Calculated properties

| Formula | Space group | Case | Theory | E_peak of the acceptor emission [eV] | Defect formation energy (DFE) with E_F at the center of the band gap, under defect-favoring growth conditions [eV] |
|---|---|---|---|---|---|
| KAgTeS3 | P21/c | P on S's site | the study of a defect (r2SCAN+rVV10, against HSE06's band edges, with one trapped carrier's self-interaction removed) | 1.17 | 3.13 |